Computed values

| compound | space group | theory | result |
|---|---|---|---|
| Ni₇FeGe₈Te₈O₄₈ | P3̄ | r2SCAN+U | unit cell volume 766.1 Å³; number of atoms in the cell 72 |
| Be | P63/mmc | DFT-PBEsol | conventional cell volume 15.72 Å³; number of atoms in the cell 2 |
| manganese titanium fluoride Mn₂Ti₂F₁₅ | P2₁ | r2SCAN+U+rVV10 | unit cell volume (38 atoms) 515.3 Å³ |
| molybdenum mononitride | P6₃/mmc | DFT-r2SCAN | unit-cell volume 79.92 Å³; number of atoms in the cell 8 |
| B₄N₃P | Imm2 | GFN1-xTB (tight binding) | unit cell volume 161.3 Å³; number of formula units Z 2 |
| ordered Ti₀.₇₅Zr₀.₂₅O₂ | Amm2 | DFT-PBEsol | cell volume (24 atoms) 258.2 Å³ |
| ordered Cd₀.₇₅Zn₀.₂₅Te | Pmc2₁ | DFT-PBEsol | cell volume V (16 atoms) 520.1 Å³ |
| ordered In₀.₂₅Ga₀.₂₅Al₀.₅As₀.₅Sb₀.₅ | Fmm2 | DFT-PBE | unit cell volume 900.9 Å³; number of atoms in the cell 32; volume per atom 28.15 Å³ |
| strontium scandium indium telluride Sr₂ScInTe₅ | Cmc2₁ | r2SCAN+rVV10 | cell volume 1184 Å³; number of atoms in the cell 36 |
| barium lutetium oxide Ba₂Lu₂O₅ | Ima2 | SevenNet-0 (machine-learned potential) | volume of the conventional unit cell 654.5 Å³; number of atoms in the cell 36; volume per atom 18.18 Å³ |
| Ba₂Cr(BO₃)₂ | C2/m | DFT-r2SCAN | unit cell volume (Z = 2) 304.7 Å³ |
| Mg4SnGe3N8 | P1 | DFT-HSE06 | cell volume V 195.0 Å³; number of formula units Z 1; volume per atom 12.19 Å³ |